- ScInTe<sub>2</sub> [C2/m]: hybrid DFT (HSE06) volume of the unit cell 248.0 Å³, number of atoms in the cell 8
- TlTiF<sub>6</sub> [R-3]: DFT (r2SCAN) unit-cell volume (hexagonal axes, 24 atoms) 365.8 Å³
- RuNiGe<sub>2</sub> [P4/mmm]: SevenNet-0 (machine-learned potential) volume of the unit cell (4 atoms) 55.59 Å³, volume per atom 13.90 Å³
- trigonal Hg3SSeTe [P3m1, #156]: Stillinger-Weber (force field) cell volume (12 atoms) 344.6 Å³
- Pb2ZrTiO6 [Pmm2]: SevenNet-0 (machine-learned potential) unit cell volume (10 atoms) 145.0 Å³, volume per atom 14.50 Å³
- In<sub>3</sub>P<sub>2</sub>As [Pmn2<sub>1</sub>]: DFT (r2SCAN) cell volume V (Z = 2) 319.6 Å³
- monoclinic ordered In0.25Ga0.25Al0.5N [Pm]: rSCAN volume of the conventional unit cell 94.44 Å³, number of atoms in the cell 8
- Ba<sub>2</sub>SrSb<sub>2</sub> [P-3m1]: DFT (LDA) unit cell volume 198.8 Å³, number of formula units Z 1, volume per atom 39.75 Å³